Task: estimate the DFT (PBE) result for NaBa2ReO6 (space group Fm-3m).
Answer: unit cell volume 588.0 Å³ and number of atoms in the cell 40

Task: estimate the r2SCAN+rVV10 result for TiCoSi (space group F-43m).
Answer: unit cell volume (12 atoms) 169.0 Å³

Task: estimate the r2SCAN meta-GGA result for LiAlC (space group R-3m).
Answer: unit cell volume (hexagonal axes, 18 atoms) 185.2 Å³

Task: estimate the PET-MAD-S 1.6 (machine-learned potential) result for AgNaZnSiTe4 (space group I-4).
Answer: conventional cell volume 501.8 Å³ and number of atoms in the cell 16

Q: What does PBE+D3(BJ) give for NbW3Se4Te4 (space group Pm)?
A: The unit cell volume (Z = 1) is 268.1 Å³.

Q: What does DFT (PBEsol) give for B4P2AsSb (space group P3m1)?
A: The unit-cell volume (Z = 1) is 108.8 Å³.

Q: What does r2SCAN meta-GGA give for FeGaGe2 (space group I4/mmm)?
A: The conventional cell volume is 266.7 Å³ and the number of formula units Z is 4.

Q: What does r2SCAN+rVV10 give for TaMnTe4 (space group P2/m)?
A: The conventional cell volume is 167.5 Å³ and the number of atoms in the cell is 6.

Task: estimate the r2SCAN meta-GGA result for InTiS2 (space group R-3m).
Answer: cell volume V (hexagonal axes) 257.8 Å³ and number of formula units Z 3

Task: estimate the DFT (PBE) result for CoCu2Pd3In6 (space group P2/m).
Answer: volume of the conventional unit cell 237.6 Å³ and number of formula units Z 1

Q: What does DFT (PBEsol) give for Zr4Al (space group I4/m)?
A: The conventional cell volume (Z = 2) is 208.8 Å³.

Task: estimate the MACE-MPA-0 (machine-learned potential) result for BaNiSn2 (space group R-3m).
Answer: unit cell volume (hexagonal axes, 12 atoms) 324.8 Å³

Task: estimate the r2SCAN+U result for TiVO4 (space group C2/m).
Answer: unit-cell volume 281.8 Å³ and number of formula units Z 4

Task: estimate the MACE-MPA-0 (machine-learned potential) result for cobalt(III) oxide (space group Ia-3).
Answer: unit cell volume 793.7 Å³ and number of atoms in the cell 80

Q: What does HISS give for La6Cd3In (space group Pmm2)?
A: The unit cell volume is 325.3 Å³, the number of atoms in the cell is 10 and the volume per atom is 32.53 Å³.

Task: estimate the r2SCAN meta-GGA result for yttrium metaborate (space group P1).
Answer: unit cell volume 114.7 Å³, number of atoms in the cell 10 and volume per atom 11.47 Å³

Task: estimate the PET-OMat-S (machine-learned potential) result for Pb2NiF6 (space group P-3m1).
Answer: unit cell volume 122.9 Å³ and number of formula units Z 1

Q: What does rev-vdW-DF2 give for zinc silicon phosphide (space group R3m)?
A: The cell volume (hexagonal axes) is 232.1 Å³ and the number of formula units Z is 3.

Q: What does DFT (PBEsol) give for LiMgAs (space group Pnma)?
A: The unit cell volume is 234.7 Å³ and the number of formula units Z is 4.

Q: What does r2SCAN+D3(BJ) give for ZrSn2Te6 (space group R-3)?
A: The conventional cell volume (hexagonal axes) is 866.1 Å³, the number of atoms in the cell is 27 and the volume per atom is 32.08 Å³.

Q: What does HSE06 hybrid DFT give for Li2MgZnBi2 (space group P-4m2)?
A: The unit-cell volume is 147.7 Å³ and the number of formula units Z is 1.

Task: estimate the BEEF-vdW result for Sc2Rh4Zn2B (space group I4/mmm).
Answer: cell volume 264.6 Å³ and number of atoms in the cell 18

Q: What does DFT (PBE) give for Cs2ZrBrI5 (space group I4mm)?
A: The unit cell volume (18 atoms) is 846.9 Å³ and the volume per atom is 47.05 Å³.

Q: What does PBE+U give for Rb3V3O8 (space group P-3m1)?
A: The unit cell volume (Z = 1) is 233.9 Å³.